* CaCu3Ga5 [Cmcm, No. 63]: r²SCAN hyperbolic spectral bandwidth Δ(ħω) 0.00 eV, average interband ε₂ between 800 and 2500 nm 48
* CaNi2Cu4 [I4/mmm]: r²SCAN hyperbolic spectral bandwidth Δ(ħω) 0.00 eV, average interband ε₂ between 800 and 2500 nm 43
* K3Po2S [P-62m]: r2SCAN+rVV10 hyperbolic spectral bandwidth Δ(ħω) 2.35 eV, average interband ε₂ between 800 and 2500 nm 0.14
* Ca7In10 [R-3m]: r²SCAN hyperbolic spectral bandwidth Δ(ħω) 0.00 eV, average interband ε₂ between 800 and 2500 nm 43
* Au6GaSb2 [C2/m]: r²SCAN hyperbolic spectral bandwidth Δ(ħω) 0.00 eV, average interband ε₂ between 800 and 2500 nm 61
* Y2Mg3Ni2 [C2/m]: r²SCAN hyperbolic spectral bandwidth Δ(ħω) 0.00 eV, average interband ε₂ between 800 and 2500 nm 41
* MgAg2Ga2 [R-3m, No. 166]: r²SCAN hyperbolic spectral bandwidth Δ(ħω) 0.00 eV, average interband ε₂ between 800 and 2500 nm 33
* Zr2Ni2Si [C2/c]: r²SCAN hyperbolic spectral bandwidth Δ(ħω) 0.00 eV, average interband ε₂ between 800 and 2500 nm 45
* SrCuAs2 [I4/mmm, No. 139]: r²SCAN hyperbolic spectral bandwidth Δ(ħω) 1.37 eV, average interband ε₂ between 800 and 2500 nm 15
* Y2Ni3IrSi4 [P-4m2, No. 115]: r²SCAN hyperbolic spectral bandwidth Δ(ħω) 0.00 eV, average interband ε₂ between 800 and 2500 nm 25
* Pd12InSb3 [P4/mmm]: r²SCAN hyperbolic spectral bandwidth Δ(ħω) 0.00 eV, average interband ε₂ between 800 and 2500 nm 36
* Ba4Ag3Zn [Pmm2, No. 25]: r²SCAN hyperbolic spectral bandwidth Δ(ħω) 0.00 eV, average interband ε₂ between 800 and 2500 nm 30
* Tm5Pt3 [P63/mcm]: r²SCAN hyperbolic spectral bandwidth Δ(ħω) 0.00 eV, average interband ε₂ between 800 and 2500 nm 44
* Ca4LaAg5 [P4/mmm]: r²SCAN hyperbolic spectral bandwidth Δ(ħω) 0.00 eV, average interband ε₂ between 800 and 2500 nm 22
* CaMgPtGa2 [Imm2, No. 44]: r²SCAN hyperbolic spectral bandwidth Δ(ħω) 0.00 eV, average interband ε₂ between 800 and 2500 nm 27
* SrCaCu [C2/m]: r²SCAN hyperbolic spectral bandwidth Δ(ħω) 0.00 eV, average interband ε₂ between 800 and 2500 nm 33